At the DFT-r2SCAN level, orthorhombic LiPd6Be5 [Immm] shows an energy above the convex hull of 0.0 meV/atom, an E_coh of 4.35 eV per atom, a Fermi-level density of states of 0.23 per eV per atom, a γ_bare of 6.6 mJ/(mol K²) and a calculated density of 8.49 g/cm^3.
At the DFT-r2SCAN level, tetragonal HfMnCo2 [P4/mmm] shows an energy above the convex hull of 8 meV/atom, an E_coh of 5.09 eV per atom, a Fermi-level density of states of 0.19 per eV per atom, a γ_bare of 1.76 mJ/(mol K²), a calculated density of 10.6 g/cm^3 and a heat of formation with spin-orbit effects included of -0.337 eV per atom.